According to r2SCAN+rVV10 with HSE06 band edges, F on the S site (F_S) in ordered Mg0.25Hg0.25Cd0.5S in I-42m (at the defect's most favorable μ limit) has a formation energy with Fermi level at valence band top (charge +1) of 0.36 eV and a formation energy with Fermi level at valence band top (charge -1) of 3.79 eV.